Calculated properties

| crystal | symmetry | theory | result |
|---|---|---|---|
| olivine LiMgPO4 | - | r²SCAN | cell volume V (Z = 4) 278.9 Å³ |
| Ni2SiO4 spinel | - | optB88-vdW | cell volume V 531.4 Å³; number of formula units Z 8; volume per atom 9.490 Å³ |
| CsCl-type AlRu | - | GGA-PBE | cell volume V (2 atoms) 27.09 Å³; volume per atom 13.54 Å³ |
| Co4 Fe1 Pt1 | P6/mmm | EAM (force field) | cell volume V 69.32 Å³; number of atoms in the cell 6 |
| Cu1 Ge1 La1 Pt2 | P4/nmm | GGA-PBE | cell volume V 192.9 Å³; number of formula units Z 2 |
| Cd3 Hg1 S1 Te3 | R3m | PBEsol+U | cell volume V (hexagonal axes) 765.1 Å³; number of formula units Z 3 |
| Pt4 Rh1 Ta5 | P4/mmm | GGA-PBEsol | cell volume V (Z = 1) 157.9 Å³; volume per atom 15.79 Å³ |
| BN | F-43m | SCAN | cell volume V 46.88 Å³; number of atoms in the cell 8 |
| Ge1 P4 Sn2 Zn1 | I-4 | GGA-PBE | cell volume V (16 atoms) 386.8 Å³; volume per atom 24.18 Å³ |
| Au2 Hf3 Ni4 Zr1 | Amm2 | GGA-PBEsol | cell volume V (20 atoms) 311.7 Å³ |
| Sb6 Sn5 | R-3m | GGA-PBEsol | cell volume V (hexagonal axes, Z = 3) 943.8 Å³; volume per atom 28.60 Å³ |
| Hf1 N4 Ta1 Ti2 | Pmm2 | r2SCAN+D3(BJ)+SOC | cell volume V 81.58 Å³; number of formula units Z 1 |
| CuPdO2 | Pmna | r²SCAN | cell volume V 92.48 Å³; number of atoms in the cell 8 |
| K3Hg3(SO3)2Br5 | Pnma | r²SCAN | cell volume V 1775 Å³; number of formula units Z 4; volume per atom 23.35 Å³ |
| Nb1 O6 Pb2 Y1 | C2/c | r²SCAN | cell volume V 580.0 Å³; number of atoms in the cell 40 |
| Hf1 Rb1 Se3 Tl1 | P21/m | r2SCAN+rVV10 | cell volume V 349.2 Å³; number of formula units Z 2 |